First-principles data

Calculations on the rhombohedral Bi (01-12)/cubic AgI (110) interface, coincidence cell 3 with r2SCAN+rVV10 yield a d$_{min}$ (film–substrate) of 2.93 angstrom and an interface dipole of -0.941 eV.

Calculations on the monoclinic Pt$_3$Si (10-1)/tetragonal BaTiO$_3$ (110) interface with r2SCAN+rVV10 yield a d$_{min}$ (film–substrate) of 1.65 angstrom and an interface dipole of 1.54 eV.